Simulation summary

Calculations on Al6Na8Si6O25 (R3) with G0W0 with the Bethe-Salpeter equation (from r2SCAN) yield a calculated E_g^opt (G0W0+BSE) of 3.40 eV, a lowest direct excitonic transition energy from G₀W₀ and the Bethe–Salpeter equation of 3.40 eV and a calculated excitonic binding energy entering the optical bandgap of 1.28 eV.